Calculated properties

Task: estimate the r²SCAN+rVV10 result for Fm-3m CaTe(100) on I4/mmm Ca4As2O(001), fit 2.
Answer: work of separation 0.404 J m-2, shortest distance across the interface 3.15 Å and potential step due to the interface dipole 0.109 eV